phonons alone in r2SCAN, at 300 K run on CuBe₂AlB₂ [P-4m2, tetragonal] finished: mean free path of electrons at 300 K in r2SCAN = 12.6 nm
r²SCAN run on Ta₄NiP₂ [Cmcm, orthorhombic] finished: net moment = 0.00 μB per atom
r2SCAN+U run on CoFe2TcO6 [Pna21] finished: calculated least direct gap = 1.31 eV
r²SCAN run on GdTa₃Ge [Pmmn, orthorhombic] finished: largest atomic moment = 7.27 μB, magnetisation = 0.00 T, size of the spin polarisation at Fermi level = 0.0 %, lead of parallel spins over the best other order = -1 meV per magnetic atom